Computed values

compound	symmetry	functional	result
GaB₂P₃	Imm2	DFT-r2SCAN	unit cell volume 169.9 Å³; number of formula units Z 2
YNi₄In₈	I4/mmm	DFT-r2SCAN	unit cell volume 481.5 Å³; number of formula units Z 2
Rb₂As₂Se₃S	P1	r2SCAN+rVV10	unit cell volume 257.0 Å³; number of formula units Z 1; volume per atom 32.13 Å³
CaAl2O4	P21/m	DFT-r2SCAN	unit cell volume 144.8 Å³; number of formula units Z 2
NbGeO4	I-4	DFT-HSE06	unit cell volume (12 atoms) 263.6 Å³; volume per atom 21.97 Å³
Hf₃Co₂Ge₃	Cmcm	SevenNet-l3i5 (machine-learned potential)	unit cell volume 519.3 Å³; number of atoms in the cell 32
TaRu₄CN₄	P3m1	DFT-r2SCAN	unit cell volume 105.0 Å³; number of atoms in the cell 10; volume per atom 10.50 Å³
BaLiSeF	P4/nmm	DFT-r2SCAN	unit cell volume 172.0 Å³; number of atoms in the cell 8; volume per atom 21.50 Å³
BaSnO₃	R32	MACE-MPA-0 (machine-learned potential)	unit cell volume (hexagonal axes) 501.8 Å³; number of atoms in the cell 30
Ti₄CN₃	Pm3̄m	r2SCAN+rVV10	unit cell volume (Z = 1) 76.56 Å³; volume per atom 9.570 Å³
NbN	Fm-3m	SevenNet-0 (machine-learned potential)	unit cell volume (8 atoms) 88.27 Å³
Ta2W3CN4	P3m1	AM05	unit cell volume (Z = 1) 102.6 Å³